r²SCAN predicts that NiPt4Zn5 (P4/mmm) has an occupation n_3d per Ni atom of 9.1, a DOS-weighted average of E − E_F over occupied Ni 3d states of -1.73 eV, an occupation n_5d per Pt atom of 9.3, a DOS-weighted average of E − E_F over occupied Pt 5d states of -3.44 eV, an occupation n_3d per Zn atom of 10 and a DOS-weighted average of E − E_F over occupied Zn 3d states of -7.44 eV.
r2SCAN + spin-orbit coupling predicts that LiZnPS4 (I-4) has a magnitude of the valence-band spin splitting of 0.00 meV and a conduction band spin-splitting energy of 0.00 meV.
r²SCAN predicts that a (10-11) slab of Ba3Al5 (P6_3/mmc) (half a plane of Ba termination above Ba and Al) has a WF of 2.32 eV.
MACE-MPA-0 (machine-learned potential) predicts that MnCu4ZnInGa (P4/mmm) (1 + 1 superlattice) (remark: doubtful: it relaxed to a cell whose proportions differ from the given one's by over 8%) has a K_0 of 108 GPa.